Calculations on Fr$_2$KCrF$_6$ (Fm$\bar{3}$m) with r2SCAN+U yield a unit cell volume (Z = 4) of 753.2 Å³.
With r2SCAN+rVV10, we obtain for ThHg (Pm$\bar{3}$m) a conventional cell volume of 54.94 Å³, a number of atoms in the cell of 2 and a volume per atom of 27.47 Å³.